Computed values

With PBEsol+DMFT, we obtain for TiTaSi (space group P4/nmm) a Sommerfeld coefficient γ of 4.491 mJ/(mol K²).
With PBEsol+DMFT, we obtain for IrCo8 (space group I4/mmm) (under 4 GPa pressure) a Sommerfeld coefficient γ of 79.722 mJ/(mol K²).
With r2SCAN meta-GGA, we obtain for BaRh2AsP (space group I4mm) a convex hull distance ΔE_hull of 2 meV/atom, a cohesive energy of the solid of 4.86 eV/atom, a density of states at the Fermi level of 0.67 per eV per atom, a Sommerfeld constant without mass enhancement of 7.85 mJ/(mol K²) and a ρ of 7.23 g/cm^3.
Calculations on Sc4Zn2InGa (space group R-3m) with r2SCAN meta-GGA yield a convex hull distance ΔE_hull of 12 meV/atom, a cohesive energy of the solid of 3.55 eV/atom, a density of states at the Fermi level of 0.68 per eV per atom, a Sommerfeld constant without mass enhancement of 12.88 mJ/(mol K²) and a ρ of 5.29 g/cm^3.
With r²SCAN+rVV10, we obtain for Fe3Te2 (space group Ibam) a convex hull distance ΔE_hull of 70 meV/atom, a cohesive energy of the solid of 3.97 eV/atom, a density of states at the Fermi level of 0.45 per eV per atom, a Sommerfeld constant without mass enhancement of 5.25 mJ/(mol K²), a ρ of 6.82 g/cm^3 and a ΔHf (incl. SOC) of -0.007 eV/atom.
Calculations on Ba2Ag3Ga (space group Imm2) with r2SCAN meta-GGA yield a convex hull distance ΔE_hull of 50 meV/atom, a cohesive energy of the solid of 2.90 eV/atom, a density of states at the Fermi level of 0.64 per eV per atom, a Sommerfeld constant without mass enhancement of 9.00 mJ/(mol K²) and a ρ of 6.23 g/cm^3.
With DFT (PBEsol), we obtain for zircon-type scandium vanadate (ScVO4) an average linear thermal expansion coefficient at room temperature of 5.461 10⁻⁶/K, a Grüneisen coefficient at a temperature of 300 K of 1.001, an isobaric heat capacity at room temperature of 111.06 J/(mol K) and an entropy at 298.15 K of 110.82 J/(mol K). In the lab, it shows a linear thermal expansion coefficient of 4.05 10⁻⁶/K (zircon, along a, 293 to 1473 K, high-temperature XRD).
With r2SCAN meta-GGA, we obtain for Sr2Au6Ge3 (space group P-62m) a convex hull distance ΔE_hull of 23 meV/atom, a cohesive energy of the solid of 3.73 eV/atom, a density of states at the Fermi level of 0.42 per eV per atom, a Sommerfeld constant without mass enhancement of 10.9 mJ/(mol K²), a ρ of 10.91 g/cm^3 and a ΔHf (incl. SOC) of -0.485 eV/atom.
With r2SCAN meta-GGA, we obtain for Pd8AgGa2 (space group C2/m) a convex hull distance ΔE_hull of 60 meV/atom, a cohesive energy of the solid of 4.08 eV/atom, a density of states at the Fermi level of 0.43 per eV per atom, a Sommerfeld constant without mass enhancement of 11.0 mJ/(mol K²) and a ρ of 10.94 g/cm^3.
Calculations on SrCaZnP2 (space group Cmc21) with r2SCAN meta-GGA yield a constant-volume heat capacity at 50 K of 33.0 J/(mol K), a constant-volume heat capacity at 100 K of 75.0 J/(mol K), a constant-volume heat capacity at 200 K of 107.0 J/(mol K), a constant-volume heat capacity at 298 K of 116.0 J/(mol K), a constant-volume heat capacity at 600 K of 122.5 J/(mol K) and a constant-volume heat capacity at 1000 K of 124.0 J/(mol K).
With r2SCAN meta-GGA, we obtain for PrRu2P2 (space group I4/mmm) a vibrational entropy at 50 K of 17.0 J/(mol K), a vibrational entropy at 100 K of 48.5 J/(mol K), a vibrational entropy at 200 K of 105.5 J/(mol K), a vibrational entropy at 298 K of 147.5 J/(mol K), a vibrational entropy at 600 K of 229.5 J/(mol K) and a vibrational entropy at 1000 K of 292.0 J/(mol K).
Calculations on NaEuPd4 (space group F-43m) with r2SCAN meta-GGA yield a convex hull distance ΔE_hull of 0.0 meV/atom, a cohesive energy of the solid of 3.79 eV/atom, a density of states at the Fermi level of 1.07 per eV per atom, a Sommerfeld constant without mass enhancement of 15.18 mJ/(mol K²) and a ρ of 8.92 g/cm^3.
Calculations on PdNi2In (space group P4/mmm) with PBEsol+DMFT yield a Sommerfeld coefficient γ of 28.636 mJ/(mol K²).
With r2SCAN meta-GGA, we obtain for MnCu4Au3 (space group Pmma) a convex hull distance ΔE_hull of 62 meV/atom, a cohesive energy of the solid of 3.70 eV/atom, a density of states at the Fermi level of 0.29 per eV per atom, a Sommerfeld constant without mass enhancement of 5.44 mJ/(mol K²), a ρ of 13.1 g/cm^3 and a ΔHf (incl. SOC) of -0.085 eV/atom.
Calculations on Hg2CrTa2S6 (space group C2/m) with r²SCAN+rVV10 yield a convex hull distance ΔE_hull of 86 meV/atom, a cohesive energy of the solid of 4.53 eV/atom, a density of states at the Fermi level of 0.22 per eV per atom, a Sommerfeld constant without mass enhancement of 5.6 mJ/(mol K²), a ρ of 6.65 g/cm^3 and a ΔHf (incl. SOC) of -0.843 eV/atom.
With r2SCAN meta-GGA, we obtain for cesium aluminate (CsAlO2) (space group Fd-3m) a vibrational entropy at 50 K of 16.4 J/(mol K), a vibrational entropy at 100 K of 39.2 J/(mol K), a vibrational entropy at 200 K of 76.0 J/(mol K), a vibrational entropy at 298 K of 104.0 J/(mol K), a vibrational entropy at 600 K of 163.2 J/(mol K) and a vibrational entropy at 1000 K of 211.6 J/(mol K).
Calculations on CaAsP (space group Pm) with r2SCAN meta-GGA yield a vibrational entropy at 50 K of 8.1 J/(mol K), a vibrational entropy at 100 K of 29.1 J/(mol K), a vibrational entropy at 200 K of 66.6 J/(mol K), a vibrational entropy at 298 K of 93.0 J/(mol K), a vibrational entropy at 600 K of 143.1 J/(mol K) and a vibrational entropy at 1000 K of 180.9 J/(mol K).
With r²SCAN+rVV10, we obtain for ordered HfSe0.5S1.5 (space group P-3m1) a vibrational entropy at 50 K of 12.0 J/(mol K), a vibrational entropy at 100 K of 32.1 J/(mol K), a vibrational entropy at 200 K of 68.7 J/(mol K), a vibrational entropy at 298 K of 94.8 J/(mol K), a vibrational entropy at 600 K of 144.9 J/(mol K) and a vibrational entropy at 1000 K of 182.4 J/(mol K).
With PBEsol+DMFT, we obtain for Mo4CoP (space group I422) (lattice parameters set to Ta4CoP values) a Sommerfeld coefficient γ of 18.636 mJ/(mol K²).
With r2SCAN meta-GGA, we obtain for BaCaW2O8 (space group I-4) an average linear thermal expansion coefficient at room temperature of 13.60 10⁻⁶/K, a Grüneisen coefficient at a temperature of 300 K of 1.358, an isobaric heat capacity at room temperature of 233.4 J/(mol K) and an entropy at 298.15 K of 287.2 J/(mol K).
With r2SCAN meta-GGA, we obtain for Zr8CO3 (space group C2/m) a convex hull distance ΔE_hull of 68 meV/atom, a cohesive energy of the solid of 6.76 eV/atom, a density of states at the Fermi level of 0.59 per eV per atom, a Sommerfeld constant without mass enhancement of 16.7 mJ/(mol K²) and a ρ of 6.67 g/cm^3.
With r2SCAN meta-GGA, we obtain for Sc3Zr3In (space group P63/m) a convex hull distance ΔE_hull of 83 meV/atom, a cohesive energy of the solid of 4.65 eV/atom, a density of states at the Fermi level of 1.00 per eV per atom, a Sommerfeld constant without mass enhancement of 16.45 mJ/(mol K²) and a ρ of 5.28 g/cm^3.
Calculations on V5Ru4Co (space group P4/mmm) with PBEsol+DMFT yield a Sommerfeld coefficient γ of 70.73 mJ/(mol K²).
With r2SCAN meta-GGA, we obtain for LaPd5 (space group P6/mmm) a vibrational entropy at 50 K of 43.2 J/(mol K), a vibrational entropy at 100 K of 107.4 J/(mol K), a vibrational entropy at 200 K of 196.2 J/(mol K), a vibrational entropy at 298 K of 252.6 J/(mol K), a vibrational entropy at 600 K of 355.2 J/(mol K) and a vibrational entropy at 1000 K of 431.4 J/(mol K).
With PBEsol+DMFT, we obtain for a (100)-oriented surface of Pd4Sn (space group Fdd2) (film 4.8 angstroms in thickness) a Sommerfeld coefficient γ of 7.145 mJ/(mol K²).
Calculations on Pd8Al21 (space group I41/a) with PET-MAD, by thermodynamic integration yield a melting temperature Tm calculated with a foundation potential of 1028 K, a ΔH_fus (uMLIP) of 392 kJ/mol and a volume change on melting (universal potential) of 4.6 %.
With r²SCAN+U, quasi-harmonic to first order, at constant pressure, with the electrons' part, if any, we obtain for Li4Cr5Ti3O16 (space group Cm) a Cp(300 K) from r2SCAN+U of 515 J/(mol K).
Calculations on Ni2VGa (space group Fm-3m) with r2SCAN meta-GGA yield a convex hull distance ΔE_hull of 15 meV/atom, a cohesive energy of the solid of 4.51 eV/atom, a density of states at the Fermi level of 0.71 per eV per atom, a Sommerfeld constant without mass enhancement of 6.72 mJ/(mol K²) and a ρ of 8.36 g/cm^3.
With first-order quasi-harmonic phonons in HSE06 (with r²SCAN's k-mesh correction), we obtain for ordered Mg0.25Zn0.75Te (space group I-42m) an average linear thermal expansion coefficient at room temperature (HSE06) of 8.3 10⁻⁶/K, a linear expansion coefficient α averaged over 300–1000 K with the HSE06 hybrid functional of 8.7 10⁻⁶/K, a mode-averaged Gruneisen parameter ⟨γ⟩ from HSE06 at room temperature of 0.83, a HSE06 thermal pressure coefficient at room temperature of 1.09 MPa/K, a KR (300 K, HSE06) of 43.2 GPa and a HSE06 isobaric heat capacity at room temperature of 48.2 J/(mol K).
With r2SCAN meta-GGA, we obtain for Cu2HfAl (space group P63/mmc) a convex hull distance ΔE_hull of 11 meV/atom, a cohesive energy of the solid of 4.80 eV/atom, a density of states at the Fermi level of 0.31 per eV per atom, a Sommerfeld constant without mass enhancement of 2.92 mJ/(mol K²), a ρ of 9.23 g/cm^3 and a ΔHf (incl. SOC) of -0.360 eV/atom.
With r2SCAN meta-GGA, we obtain for AgNi2VS4 (space group P-42m) a convex hull distance ΔE_hull of 27 meV/atom, a cohesive energy of the solid of 4.22 eV/atom, a density of states at the Fermi level of 0.40 per eV per atom, a Sommerfeld constant without mass enhancement of 7.52 mJ/(mol K²) and a ρ of 4.05 g/cm^3.
Calculations on La2Al2Se (space group R-3m) with r²SCAN+rVV10 yield a convex hull distance ΔE_hull of 0.0 meV/atom, a cohesive energy of the solid of 4.97 eV/atom, a density of states at the Fermi level of 0.45 per eV per atom, a Sommerfeld constant without mass enhancement of 5.30 mJ/(mol K²) and a ρ of 5.11 g/cm^3.